First-principles data

formula & symmetry & theory & result \\
\hline
FeF₄ (iron tetrafluoride) & Cmce, orthorhombic & r²SCAN+U & unit cell volume 250.8 Å³; number of formula units Z 4 \\
Fr₂KH₃ & Immm, orthorhombic & r²SCAN+rVV10 & cell volume 351.1 Å³; number of formula units Z 2; volume per atom 29.26 Å³ \\
Co₄Ni₃ & R3, rhombohedral & r²SCAN+rVV10 & cell volume V (hexagonal axes) 220.7 Å³; number of atoms in the cell 21 \\
Dy₃InS₆ & Pnnm, orthorhombic & r2SCAN & cell volume 850.4 Å³; number of formula units Z 4 \\
6H-silicon carbide & - & PET-OMat-S (machine-learned potential) & unit cell volume (12 atoms) 125.8 Å³ \\
Nb₂Ta₂GeSi & P4mm, tetragonal & MACE-MPA-0 (machine-learned potential) & volume of the conventional unit cell 101.9 Å³; number of formula units Z 1 \\
CsZr₂(AsO₄)₃ & R3̄c, rhombohedral & r2SCAN & volume of the unit cell (hexagonal axes) 1782 Å³; number of atoms in the cell 108 \\
KBrF₆ (potassium hexafluorobromate) & R3̄m, rhombohedral & SevenNet-l3i5 (machine-learned potential) & unit cell volume (hexagonal axes, 24 atoms) 407.4 Å³ \\
AuCu₄MgZn₃ & Fmm2, orthorhombic & PBEsol & unit cell volume 482.1 Å³; number of formula units Z 4; volume per atom 13.39 Å³ \\
Ti₂Cu & I4/mmm, tetragonal & r2SCAN & unit cell volume (Z = 2) 91.20 Å³; volume per atom 15.20 Å³ \\
Pd₃Ag₃Sn₂ & Pmm2, orthorhombic & SevenNet-l3i5 (machine-learned potential) & cell volume V (Z = 1) 141.4 Å³ \\
rock-salt ferrous oxide & - & r²SCAN+D4 & volume of the unit cell 78.96 Å³; number of atoms in the cell 8; volume per atom 9.870 Å³ \\
Be5In2S8 & P2/m & r2SCAN & volume of the unit cell 538.5 Å³; number of formula units Z 2 \\
Pb₂LaO₃I & Pmma, orthorhombic & HSE06+D3 & unit cell volume 593.6 Å³; number of atoms in the cell 28 \\
Mg₄Cl₃FAt₄ & I4̄2m, tetragonal & r²SCAN+D3(BJ) & unit-cell volume 658.6 Å³; number of formula units Z 2 \\
TmNbO4 & C2/c & HSE06 & conventional cell volume (Z = 4) 283.9 Å³ \\
Sc4SiGeO10 & I-4m2 & rigid-ion Morse (force field) & unit cell volume 408.5 Å³; number of formula units Z 2; volume per atom 12.77 Å³ \\
Ti₃AsSe₂ & P6̄m2, hexagonal & r²SCAN+rVV10 & unit-cell volume 102.4 Å³; number of atoms in the cell 6 \\
Ca₂SiTe₃Se & Amm2, orthorhombic & PBEsol & unit-cell volume 440.5 Å³; number of formula units Z 2; volume per atom 31.46 Å³ \\
ScZr₃C₄ & I4/mmm, tetragonal & r2SCAN & unit-cell volume (Z = 2) 207.7 Å³; volume per atom 12.98 Å³ \\
CdHg₄SSe₄ & Imm2, orthorhombic & r2SCAN & cell volume 573.9 Å³; number of formula units Z 2 \\
W3TiS2Se6 & Pm & GFN1-xTB (tight binding) & unit cell volume (12 atoms) 218.6 Å³ \\
Co₆PtNi & P4/mmm, tetragonal & EAM (force field) & unit cell volume (8 atoms) 91.62 Å³ \\
cubic boron arsenide & F4̄3m, cubic & vdW-DF3-opt2 & volume of the conventional unit cell (8 atoms) 111.1 Å³ \\
Zr₃Si₂ & P4/mbm, tetragonal & r2SCAN & conventional cell volume 187.2 Å³; number of atoms in the cell 10 \\
ZnMoN₂ & P6₃mc, hexagonal & PBEsol & unit cell volume (Z = 2) 83.10 Å³ \\
In₅P₂As₂Sb & R3m, rhombohedral & PET-MAD-S 1.6 (machine-learned potential) & cell volume V (hexagonal axes) 854.8 Å³; number of formula units Z 3 \\
Rb₂PtP₂ & Cmcm, orthorhombic & r²SCAN+rVV10 & cell volume V 562.8 Å³; number of formula units Z 4; volume per atom 28.14 Å³ \\
Ba₇Sr(O₂)₈ & I4̄2m, tetragonal & PBE0 & cell volume 781.4 Å³; number of atoms in the cell 48 \\
In₆WO₁₂ & R3̄, rhombohedral & r²SCANh & unit cell volume (hexagonal axes) 695.4 Å³; number of atoms in the cell 57 \\
MoRu₄Co & R3, rhombohedral & HSE06 & cell volume (hexagonal axes, 18 atoms) 235.2 Å³ \\
HfZrRuN₃ & P3̄m1, trigonal & PBE & cell volume V (Z = 2) 134.2 Å³; volume per atom 11.18 Å³ \\